Formula; Symmetry; System; Functional; Remark; Result
SnZnF4; Pnna, No. 52; -; r²SCAN; -; heat of formation -2.47 eV atom⁻¹
Pd2Hf2Sc; P4/mbm, No. 127; -; r²SCAN; -; "average volume of scandium atoms by Bader partitioning 14.0 Å^3; average volume of hafnium atoms by Bader partitioning 16.6 Å^3; average volume of palladium atoms by Bader partitioning 24.9 Å^3"
ZrTi2TaN4; P2/m; -; r²SCAN; -; calculated electronic band gap 0.00 eV
TlSeO3F; P2_1/m, No. 11; -; HSE; -; electron effective mass 0.57 m₀
CuLaCaTe2Se; Cmcm, No. 63; -; r²SCAN with spin–orbit coupling; -; "magnitude of the valence-band spin splitting 0.00 meV; α (VB spin splitting) 0.00 eV Å; SOC-induced conduction-band spin splitting 0.00 meV; conduction-band spin-splitting coefficient α 0.00 eV Å"
Rb2TeSe4; C2/m, No. 12; conduction-band electrons; HSE06 with spin–orbit coupling; -; "thermopower at 900 K for a doping level of 1e+18 cm⁻³ -683 μV K⁻¹; thermopower at 900 K for a doping level of 1e+19 cm⁻³ -485 μV K⁻¹; thermopower at 900 K for a doping level of 1e+20 cm⁻³ -291 μV K⁻¹; thermopower at 900 K for a doping level of 1e+21 cm⁻³ -121 μV K⁻¹"
rhombohedral Bi2Te3; R-3m, No. 166; neutral V_Te center, 6c site (0, 0, 0.21), under Te-rich conditions; r²SCAN+rVV10; -; energy of formation 1.83 eV
Ti3V3Au2; Pmm2; -; r²SCAN; -; net spin magnetisation including spin-orbit coupling 0.71 μB per formula unit
baddeleyite TiO2; -; S_O center, lattice site 4e (0.05, 0.74, 0.54), growth environment where the defect forms most readily; r²SCAN with HSE06 band edges; further charges may be stable; "defect formation energy of the +4 charge state for E_F at the valence band edge -5.68 eV; defect formation energy of the 0 charge state for E_F at the valence band edge 2.66 eV"
Y2GeSe4; Fd-3m, No. 227; -; r²SCAN+rVV10; -; "shear modulus of elasticity 9.1 GPa; E 25.8 GPa; Poisson's ratio ν 0.42; mass density 4.67 g/cm³; bulk modulus (K) 51.9 GPa; universal anisotropic index 0.00"
CuIrTi2; Cmcm, No. 63; -; r²SCAN; -; resistivity–mean free path product along the worst axis 19.8 ×10⁻¹⁶ Ω m²
GaNi2Mg(110); P4/mmm, No. 123; d_slab = 8.3 Å; HISS+SOC; -; calculated electronic band gap 0.00 eV